Simulation summary

We ran SevenNet-l3i5 (machine-learned potential) on Ti₃VMo₄Pd₄ (space group Amm2) and found that its atomic volume is 15.6 Å³/atom.